Rh3CaSi7 (space group No. 167); r2SCAN; states at the Fermi level: 0.23 per eV per atom
TaZn on top of a-Al2O3; r2SCAN with HSE06 band edges (remark: a learned potential made the glass; doubtful); hole barrier: 4.414 eV